Calculated properties

[r2SCAN+rVV10] cubic Pd4BiSb12 [Im-3, #204]: cell volume V (Z = 2) = 855.8 Å³, volume per atom = 25.17 Å³
[r2SCAN] rhombohedral ReSi15N32 [R-3, #148]: cell volume V (hexagonal axes) = 1079 Å³, number of atoms in the cell = 144
[PET-OMAD-S (machine-learned potential)] orthorhombic Ag2S [P2_12_12_1, #19]: cell volume V = 208.3 Å³, number of formula units Z = 4
[r2SCAN] hexagonal CuNbS2 [P6_3mc, #186]: cell volume V = 130.9 Å³, number of atoms in the cell = 8